Computed values

TaRuCu2 (Pmmn, #59); DFT-PBEsol; cell volume (Z = 2): 107.4 Å³
Sc2Ni2Si (Immm); DFT-PBEsol; unit cell volume (Z = 2): 149.8 Å³
PdNi3Sn3 (Cm); DFT-PBEsol; volume of the unit cell (14 atoms): 230.5 Å³; volume per atom: 16.46 Å³
Ni3AgPb2Bi (Cm, #8); MACE-MPA-0 (machine-learned potential); cell volume (Z = 2): 273.8 Å³
PtRhSi (F-43m, #216); DFT-PBEsol; cell volume V (12 atoms): 175.7 Å³
Mg2In5Bi (Pbam); DFT-r2SCAN; volume of the conventional unit cell (16 atoms): 407.0 Å³; volume per atom: 25.44 Å³
Y3Sc4GaN8 (Pmmm); PET-MAD-S 1.6 (machine-learned potential); volume of the conventional unit cell: 199.4 Å³; number of atoms in the cell: 16
Sr4Zn4BiAs3F4 (I4mm, #107); DFT-r2SCAN; volume of the conventional unit cell (Z = 2): 643.4 Å³; volume per atom: 20.11 Å³
Mo2Co (I4/mcm); DFT-HSE06; cell volume V (Z = 4): 163.3 Å³; volume per atom: 13.61 Å³
MgCuZn (Imma, #74); DFT-r2SCAN; unit cell volume: 178.0 Å³; number of atoms in the cell: 12; volume per atom: 14.83 Å³
PdHfO2 (R-3m); DFT-r2SCAN; conventional cell volume (hexagonal axes, Z = 3): 170.3 Å³
NbGa2 (P6/mmm, #191); optB86b-vdW; cell volume: 47.80 Å³; number of formula units Z: 1
ordered Hf0.5Zr0.5O2 (P-4m2, #115); PET-OMAD-S (machine-learned potential); volume of the unit cell (6 atoms): 65.86 Å³
In2SiO5 (Cmcm); PET-OMAD-S (machine-learned potential); unit cell volume (32 atoms): 389.8 Å³
Cd2Bi (Fmmm, #69); DFT-PBE (remark: doubtful); unit-cell volume (12 atoms): 318.2 Å³
Y4FeNi3 (I4/mmm); DFT-PBEsol; cell volume: 584.3 Å³; number of atoms in the cell: 32
PbCdSTe (R3m, #160); PET-OMat-S (machine-learned potential); unit-cell volume (hexagonal axes, Z = 3): 332.8 Å³
TmCoP (Pnma, #62); DFT-PBE; conventional cell volume: 183.8 Å³; number of atoms in the cell: 12
FeNi3B4 (Amm2); DFT-PBEsol; unit cell volume: 124.6 Å³; number of formula units Z: 2
SiO2 (I41/amd, #141); DFT-PBEsol; unit-cell volume (Z = 4): 103.6 Å³
WPt4Cu3 (I4/mmm); DFT-PBEsol; unit cell volume (16 atoms): 220.9 Å³
YScGe2 (Pmc21, #26); DFT-PBEsol; cell volume V (8 atoms): 162.9 Å³; volume per atom: 20.36 Å³
ZrMoN2 (P-6m2, #187); DFT-PBEsol; unit cell volume: 43.59 Å³; number of atoms in the cell: 4
Si (Ia-3); PET-MAD-S 1.6 (machine-learned potential); unit cell volume: 293.7 Å³; number of atoms in the cell: 16
ScRuCoP2 (I-4m2); r²SCAN+rVV10; volume of the unit cell (10 atoms): 135.5 Å³
La2NiHgO6 (R-3); CHGNet 0.3.0 (machine-learned potential); unit cell volume (hexagonal axes, Z = 3): 396.7 Å³; volume per atom: 13.22 Å³
CsCl-type PdMg; SevenNet-0 (machine-learned potential); unit-cell volume (2 atoms): 32.39 Å³; volume per atom: 16.19 Å³
Ta3Cu (Pm-3m, #221); ADP (force field); unit cell volume (4 atoms): 66.19 Å³
Ni21Ge2B6 (Fm-3m); DFT-r2SCAN; conventional cell volume: 1115 Å³; number of atoms in the cell: 116
TaVNb2W2C6 (Amm2, #38); BEEF-vdW; volume of the conventional unit cell (24 atoms): 256.2 Å³
Sr2CdGeN (P21/m, #11); HSE12s; unit cell volume (Z = 2): 251.2 Å³
Ba3Ti2O7 (I4/mmm); DFT-r2SCAN; volume of the conventional unit cell: 342.8 Å³; number of atoms in the cell: 24